At the r²SCAN level, monoclinic CaFeO₃ shows an E_hull of 0.0 meV/atom, a cohesive energy Ec of 5.33 eV atom⁻¹, a DOS at EF of 0.06 per eV per atom, a bare linear specific-heat coefficient γb of 0.70 mJ/(mol K²) and a density ρ of 4.53 g cm⁻³.
At the r²SCAN level, TmCo₂Ge₂ [I4/mmm, #139] shows an E_hull of 0.0 meV/atom, a DOS at EF of 0.34 per eV per atom, a bare linear specific-heat coefficient γb of 4.05 mJ/(mol K²), a density ρ of 9.38 g cm⁻³ and a non-4f contribution to the total magnetic moment of 0.00 μB per formula unit.
At the r²SCAN level, CaMgZn [P4/nmm, #129] shows an E_hull of 27 meV/atom, a cohesive energy Ec of 1.95 eV atom⁻¹, a DOS at EF of 0.56 per eV per atom, a bare linear specific-heat coefficient γb of 3.96 mJ/(mol K²) and a density ρ of 2.90 g cm⁻³.
At the r²SCAN level, ScCuGa [Pnma, #62] shows an E_hull of 0.0 meV/atom, a cohesive energy Ec of 4.15 eV atom⁻¹, a DOS at EF of 0.42 per eV per atom, a bare linear specific-heat coefficient γb of 2.94 mJ/(mol K²) and a density ρ of 6.03 g cm⁻³.
At the r²SCAN level, Y₂MgCu₁₆ [R3m, #160] shows an E_hull of 18 meV/atom, a cohesive energy Ec of 3.93 eV atom⁻¹, a DOS at EF of 0.45 per eV per atom, a bare linear specific-heat coefficient γb of 19.9 mJ/(mol K²) and a density ρ of 7.77 g cm⁻³.
According to r²SCAN, La₄RuGa [C2/c, #15] has an E_hull of 36 meV/atom, a cohesive energy Ec of 4.53 eV atom⁻¹, a DOS at EF of 0.65 per eV per atom, a bare linear specific-heat coefficient γb of 9.12 mJ/(mol K²) and a density ρ of 6.71 g cm⁻³.
According to r²SCAN, Sc₄CoGe₈ [Pmm2, #25] has an E_hull of 39 meV/atom, a cohesive energy Ec of 4.53 eV atom⁻¹, a DOS at EF of 0.41 per eV per atom, a bare linear specific-heat coefficient γb of 12.6 mJ/(mol K²) and a density ρ of 5.90 g cm⁻³.
At the r²SCAN level, RhBiP [P2₁/c, #14] shows an E_hull of 60 meV/atom, a cohesive energy Ec of 4.17 eV atom⁻¹, a DOS at EF of 0.05 per eV per atom, a bare linear specific-heat coefficient γb of 0.33 mJ/(mol K²), a density ρ of 9.62 g cm⁻³ and a formation energy with SOC of -0.432 eV atom⁻¹.
According to r²SCAN, Sc₂ZrRh₃Si₃ [Amm2, #38] has an E_hull of 34 meV/atom, a cohesive energy Ec of 6.03 eV atom⁻¹, a DOS at EF of 0.48 per eV per atom, a bare linear specific-heat coefficient γb of 10.08 mJ/(mol K²) and a density ρ of 6.71 g cm⁻³.
At the r²SCAN level, ScCrRh₄In₂ [P4/mmm, #123] shows an E_hull of 3 meV/atom, a cohesive energy Ec of 4.89 eV atom⁻¹, a DOS at EF of 0.49 per eV per atom, a bare linear specific-heat coefficient γb of 9.28 mJ/(mol K²) and a density ρ of 9.72 g cm⁻³.
According to r²SCAN, MgPtAu [Cmcm, #63] has an E_hull of 76 meV/atom, a cohesive energy Ec of 4.18 eV atom⁻¹, a DOS at EF of 0.30 per eV per atom, a bare linear specific-heat coefficient γb of 2.16 mJ/(mol K²), a density ρ of 14.01 g cm⁻³ and a formation energy with SOC of -0.563 eV atom⁻¹.
According to r²SCAN, NiRh₄Zn [C2/m, #12] has an E_hull of 72 meV/atom, a cohesive energy Ec of 4.72 eV atom⁻¹, a DOS at EF of 1.29 per eV per atom, a bare linear specific-heat coefficient γb of 18.24 mJ/(mol K²) and a density ρ of 11.22 g cm⁻³.